Computed values

Ti₂NbN₃ [No. 71] was studied in optB88-vdW, where its ΔHf equals -1.93 eV atom⁻¹.

Ti₈Fe₆IrPt [No. 139] was studied in r2SCAN+rVV10, where its ΔHf equals -0.39 eV atom⁻¹.

Sr₂PdPtH₈ [No. 12] was studied in PBEsol, where its ΔHf equals -0.50 eV atom⁻¹.

Within r2SCAN, Nb₃Si [No. 82] is found to have a ΔHf of -0.45 eV atom⁻¹.

Within r2SCAN, V₃FePt₁₂ [No. 123] is found to have a ΔHf of -0.47 eV atom⁻¹.

In experiments on MoO3 (Pnma), the formation enthalpy is -180 kcal/mol. Within rev-vdW-DF2, MoO₃ [No. 5] is found to have a ΔHf of -2.03 eV atom⁻¹.

Within r2SCAN+U+rVV10, Cr₃SeI₇ [No. 156] is found to have a ΔHf of -0.56 eV atom⁻¹.

Within r2SCAN, Zr5HgIn4 [P4/mmm] is found to have a ΔHf of -0.40 eV atom⁻¹.

LuSbO₄ [No. 12] was studied in PBEsol, where its ΔHf equals -2.31 eV atom⁻¹.

As measured, Y2O3 (Ia-3) has a formation enthalpy of -455.4 kcal/mol (cubic, 298 K). cubic Y2O3 [Ia-3] was studied in LDA (remark: doubtful: it includes the strain energy of another functional's geometry), where its ΔHf equals -3.94 eV atom⁻¹.

Within r2SCAN, La₂CuZn₄Al₃ [No. 115] is found to have a ΔHf of -0.41 eV atom⁻¹.

VZn13 [C2/m] was studied in r2SCAN, where its ΔHf equals -0.01 eV atom⁻¹.

Ag4TeO5 [P-1] was studied in r2SCAN, where its ΔHf equals -0.54 eV atom⁻¹.

Within r2SCAN, CaRu₂BPb₂ [No. 123] is found to have a ΔHf of -0.14 eV atom⁻¹.

Within r2SCAN+rVV10, Ca₇Bi₃N₂ [No. 65] is found to have a ΔHf of -1.14 eV atom⁻¹.

Within HSE06, Ta₂Ge [No. 139] is found to have a ΔHf of -0.25 eV atom⁻¹.